First-principles data

hexagonal Fe3Cu (#194) by r²SCAN (remark: another spin order may be lower) -> total spin moment 8.41 μB/formula unit
monoclinic V2(SO4)3 (#14) by r2SCAN+U -> total spin moment per formula unit 4.00 μB